r²SCAN predicts that Nb2Ti3V4 (P-3m1) has a cell volume of 140.4 Å³ and a number of atoms in the cell of 9.

HSE06 predicts that Sn3Ge4C (P3m1) has a cell volume of 191.5 Å³, a number of formula units Z of 1 and a volume per atom of 23.93 Å³.

r²SCAN gives LaSb2 (Cmce) a cell volume of 748.6 Å³ and a number of formula units Z of 8.

PBE predicts that HfAu (P4/nmm) has a cell volume (4 atoms) of 78.44 Å³.

optB88-vdW gives Y2Ag2Se3S (Cm) a cell volume of 409.1 Å³ and a number of formula units Z of 2.

PBE predicts that TiSiO4 (C2) has a cell volume of 505.7 Å³, a number of formula units Z of 4 and a volume per atom of 21.07 Å³.

vdW-DF-C09 predicts that YNbO4 (C2/m) has a cell volume of 364.9 Å³ and a number of formula units Z of 4.

r²SCAN gives Pt2GeSi (Pmn21) a cell volume of 125.9 Å³ and a number of atoms in the cell of 8.